Computed values

formula  space group  theory  remark  result
trigonal Sn3C3Si2  P3m1  SevenNet-l3i5 (machine-learned potential)  -  conventional cell volume 134.4 Å³; number of atoms in the cell 8; volume per atom 16.80 Å³
Au5InSb  P4/mmm  WC  -  conventional cell volume 141.7 Å³; number of atoms in the cell 7
trigonal CoAl2  P-3m1  MACE-MPA-0 (machine-learned potential)  -  conventional cell volume 84.56 Å³; number of atoms in the cell 6
Ga3NAs2  Imm2  PET-OMAD-S (machine-learned potential)  -  conventional cell volume 218.5 Å³; number of formula units Z 2; volume per atom 18.21 Å³
double perovskite Cs2AgAsCl6  Fm-3m  HSE06  -  conventional cell volume (Z = 4) 1162 Å³
Sn3Si5  Cmm2  PET-OMat-S (machine-learned potential)  -  conventional cell volume 410.7 Å³; number of atoms in the cell 16
wurtzite gallium phosphide  P63mc  GFN1-xTB (tight binding)  -  conventional cell volume (4 atoms) 90.13 Å³
cubic Er2Pt2O7  Fd-3m  r2SCAN  -  conventional cell volume 1037 Å³; number of atoms in the cell 88
hexagonal TiMn2  P63/mmc  r2SCAN  -  conventional cell volume (12 atoms) 170.2 Å³
monoclinic Cs4IrO4  C2/m  r2SCAN  -  conventional cell volume 447.0 Å³; number of formula units Z 2
LaBiO2Se  P21/m  PBEsol  -  conventional cell volume (Z = 2) 206.5 Å³
RuIrSi4  R-3m  optB86b-vdW  doubtful: it relaxed to a cell whose proportions differ from the given one's by over 8%  conventional cell volume (hexagonal axes) 273.9 Å³; number of atoms in the cell 18
D019 MoIr3  -  OFR2  -  conventional cell volume (Z = 2) 114.4 Å³; volume per atom 14.30 Å³
monoclinic Bi7Cu16CrO32  C2  r²SCAN+U  -  conventional cell volume (Z = 2) 1275 Å³
orthorhombic Y2CoGe6  Amm2  r2SCAN  -  conventional cell volume (Z = 2) 344.5 Å³
sulvanite-type copper tantalum sulfide  -  r²SCAN+rVV10  -  conventional cell volume 161.7 Å³; number of formula units Z 1; volume per atom 20.21 Å³
marcasite-type osmium diphosphide  -  vdW-DF-cx  -  conventional cell volume 88.20 Å³; number of formula units Z 2; volume per atom 14.70 Å³
L11 NiCu  -  PBEsol  -  conventional cell volume (hexagonal axes, 6 atoms) 64.61 Å³
tetragonal TiRuNi2Ge2  P4mm  PBEsol  -  conventional cell volume 79.27 Å³; number of formula units Z 1
monoclinic SbNbSe4  P2/m  PBE+D3(BJ)  -  conventional cell volume 144.5 Å³; number of formula units Z 1; volume per atom 24.08 Å³
tetragonal LaMn2Si2  I4/mmm  PET-OMat-S (machine-learned potential)  -  conventional cell volume (10 atoms) 170.6 Å³; volume per atom 17.06 Å³
monoclinic LiTi2C  Cm  PET-OMat-S (machine-learned potential)  -  conventional cell volume (Z = 2) 122.1 Å³
tetragonal TaV2W2Si10  I4/mmm  PBEsol  -  conventional cell volume (30 atoms) 397.5 Å³; volume per atom 13.25 Å³
monoclinic Sr4SeS5  Cm  PET-OMAD-S (machine-learned potential)  -  conventional cell volume 504.6 Å³; number of formula units Z 2